First-principles data

YAuSnS3 (Cmcm)
functional: DFT-r2SCAN
unit cell volume (Z = 4): 584.3 Å³

cubic RbCr₂F₆ (Fm3̄m)
functional: DFT-r2SCAN
unit cell volume (36 atoms): 513.4 Å³
volume per atom: 14.26 Å³

LiBeN (Cmce)
functional: DFT-r2SCAN
unit cell volume (24 atoms): 209.0 Å³

tetragonal EuIrGe₃ (I4mm)
functional: vdW-DF2
unit cell volume (Z = 2): 224.8 Å³

rhombohedral FrKI₂ (R3̄m)
functional: vdW-DF2
conventional cell volume (hexagonal axes, Z = 3): 656.6 Å³

orthorhombic Cd₂MnSeTe₂ (Imm2)
functional: MACE-MPA-0 (machine-learned potential)
unit cell volume (Z = 2): 396.3 Å³

monoclinic BiCdO₂Cl (P2₁/m)
functional: r2SCAN+rVV10
cell volume V: 185.3 Å³
number of atoms in the cell: 10

rhombohedral Ni₄AuCuSn₂ (R3̄m)
functional: DFT-PBEsol
volume of the conventional unit cell (hexagonal axes, 24 atoms): 325.1 Å³

Zn2SnS4 (P-42m)
functional: DFT-PBEsol
volume of the conventional unit cell (Z = 1): 151.1 Å³

tetragonal CrPt₄AuP (P4/mmm)
functional: DFT-HSE06
unit cell volume: 107.9 Å³
number of atoms in the cell: 7
volume per atom: 15.42 Å³

tetragonal Y₄AuZn (P4/mmm)
functional: MACE-MPA-0 (machine-learned potential)
conventional cell volume (6 atoms): 161.5 Å³

orthorhombic K₂AgAs (Cmcm)
functional: DFT-HSE06
cell volume (16 atoms): 487.0 Å³

C15 ZrFe₂ (Fd3̄m)
functional: HSE06+D3
unit cell volume: 361.0 Å³
number of atoms in the cell: 24

orthorhombic WTa₃O₈ (Pmmm)
functional: DFT-PBE
cell volume: 142.2 Å³
number of atoms in the cell: 12

orthorhombic CsSrBrCl₂ (Pnma)
functional: DFT-PBE
unit cell volume: 741.0 Å³
number of atoms in the cell: 20
volume per atom: 37.05 Å³

TlBiTe2 (R3m)
functional: DFT-HSE06
unit-cell volume (hexagonal axes): 431.8 Å³
number of formula units Z: 3

rhombohedral Ta₂Nb₄Mn₆Ni (R3̄m)
functional: DFT-PBE
unit cell volume (hexagonal axes): 553.8 Å³
number of atoms in the cell: 39

monoclinic LaTbC₄ (C2/m)
functional: DFT-r2SCAN
unit cell volume (Z = 2): 186.2 Å³
volume per atom: 15.52 Å³

cubic BeTe (F4̄3m)
functional: DFT-r2SCAN
unit cell volume (Z = 4): 181.1 Å³

rhombohedral SrReF₆ (R3̄m)
functional: TM
unit cell volume (hexagonal axes, Z = 3): 321.2 Å³

monoclinic Al₄SeS₃ (Pm)
functional: PET-OMat-S (machine-learned potential)
unit-cell volume (8 atoms): 196.2 Å³
volume per atom: 24.52 Å³

hexagonal TiAg₂ (P6/mmm)
functional: optB88-vdW
unit cell volume: 51.45 Å³
number of formula units Z: 1
volume per atom: 17.15 Å³

hexagonal Sc₂TiZn₆ (P6/mmm)
functional: DFT-r2SCAN
unit cell volume: 147.2 Å³
number of formula units Z: 1

cubic NdB₆ (Pm3̄m)
functional: DFT-PBE
unit cell volume: 70.70 Å³
number of formula units Z: 1
volume per atom: 10.10 Å³

Pb3HgSn2Te6 (Amm2)
functional: DFT-PBEsol
unit cell volume (Z = 2): 758.8 Å³

TiTaCN (R3m)
functional: DFT-PBEsol
unit-cell volume (hexagonal axes): 122.7 Å³
number of atoms in the cell: 12

orthorhombic Fe₂PtNi₅ (Pmmm)
functional: EAM (force field)
cell volume V: 90.36 Å³
number of formula units Z: 1

trigonal AuNi₈CuSn₂ (P3m1)
functional: r2SCAN+rVV10
conventional cell volume: 149.5 Å³
number of formula units Z: 1

NaLiPd6 (C2/m)
functional: PET-OMat-S (machine-learned potential)
cell volume V: 247.2 Å³
number of formula units Z: 2
volume per atom: 15.45 Å³

orthorhombic PInO₃ (Cmc2₁)
functional: r2SCAN+D3(BJ)-ATM
volume of the conventional unit cell (20 atoms): 265.3 Å³
volume per atom: 13.27 Å³

tetragonal YRh₄B₄ (P4₂/n)
functional: DFT-r2SCAN
unit cell volume: 222.7 Å³
number of formula units Z: 2

tetragonal YPS₄ (I4̄)
functional: AM05
unit cell volume (Z = 2): 274.8 Å³